Calculated properties

beta-InSe (P63/mmc), Sb on Se's site by DD-RSH-CAM => (0/-) acceptor level above the valence band 0.52 eV, (0/-) acceptor level below the conduction band 1.01 eV
tetragonal IrAuIn4 (P4/mmm, #123) by DFT-r2SCAN => K_0 97 GPa
orthorhombic In3Sn2Bi2 (Immm, #71) by r2SCAN+rVV10 => plasma energy ħω_p 7.52 eV, root-mean-square Fermi velocity 11.1 ×10⁵ m/s, ρλ 10.4 ×10⁻¹⁶ Ω m², minimum plasma frequency 6.94 eV, largest principal plasma frequency 7.86 eV, resistivity–mean free path product along the best axis 9.40 ×10⁻¹⁶ Ω m²
tetragonal Zn2GeSiP4 (I-4, #82), at T = 300 K by DFT-r2SCAN => frequency at which the normalised accumulated lattice thermal conductivity reaches 50% 50 1/cm, frequency at which the normalised accumulated lattice thermal conductivity reaches 90% 91 1/cm
NaLiCdSnTe4 (I-4) by DFT-PBEsol => K_0 23 GPa
MnTi(PO4)2 (R3) by r2SCAN+U shifted to the HSE06 gap => RI (long-wavelength limit) 1.82, clamped-ion dielectric permittivity ε(∞) 3.33, n at 589 nm 1.89, long-wavelength refractive-index anisotropy 0.023, refractive-index anisotropy at 589 nm 0.022, direct-transition absorption onset at α = 1 × 10⁴ cm⁻¹ 2.58 eV
AgCuSc2O4 (P-6m2) by r2SCAN shifted to the HSE06 gap => direct-transition absorption onset at α = 1 × 10⁴ cm⁻¹ 3.57 eV, theoretical onset energy in excess of the band gap E_g 0.50 eV, direct-transition absorption onset at α = 10 × 10⁴ cm⁻¹ 3.78 eV, coefficient of direct absorption for 589 nm light 0.00 per μm, η_max of an ideal 0.5 μm thick solar cell (direct transitions only) 0.8 %
orthorhombic WO3 (tungsten(VI) oxide) (Pmn2_1, #31), (010)-oriented surface, on: cation by DFT-r2SCAN => ΔE_ads(H2O) at a metal/metalloid cation site -0.93 eV, H2O adsorption energy minus NH3 adsorption energy on a metal/metalloid cation 0.34 eV
monoclinic CaBi2O4(10-1) (C2/c, #15) by DFT-r2SCAN => surface ionisation energy 5.19 eV
In2SeS, 2D sheet, two monolayers stacked with a 180° twist, sulfur above selenium by HSE06@PBE => theoretical band-gap energy 2.03 eV
EuSnF7 (P21) by DFT-r2SCAN => conduction-band density-of-states effective mass 16 mₑ, effective density of states for electrons at T = 300 K 1.7e+21 per cm³, E(next same-spin CB) − E(lowest CB) 0.00 eV, energy distance to the bottom of the conduction band of opposite spin 3.74 eV, density-of-states mass m_d* for holes 17 mₑ, effective valence band density of states (300 K) 1.8e+21 per cm³
tetragonal La2Pt4InGe3 (P-4m2, #115) by DFT-r2SCAN => imaginary dielectric function ε_2 (interband only) at 3 eV 8.6, imaginary dielectric function ε_2 (interband only) at 5 eV 8.7
orthorhombic Na3HI2 (Immm, #71), spin polarisation off by r2SCAN+rVV10 => theoretical density 3.29 g/cc, crystal binding energy relative to isolated atoms 2.47 eV/atom
La6InGe2 (Immm) by DFT-r2SCAN => product of resistivity and electron mean free path along the least favourable axis 83.3 ×10⁻¹⁶ Ω m², transport spin polarization -6 %
α-Co2P2O7 (P21/c), at 600 K by r2SCAN+U => frequency at which the normalised accumulated lattice thermal conductivity reaches 50% 60 1/cm, frequency at which the normalised accumulated lattice thermal conductivity reaches 90% 235 1/cm
DyMgIn (P-62m), holes by DFT-HSE06 => largest ratio of power factor to scattering time at 300 K 1.4 ×10¹⁰ W/(m K² s), largest ratio of power factor to scattering time at 600 K 3.7 ×10¹⁰ W/(m K² s), largest ratio of power factor to scattering time at 900 K 5.3 ×10¹⁰ W/(m K² s)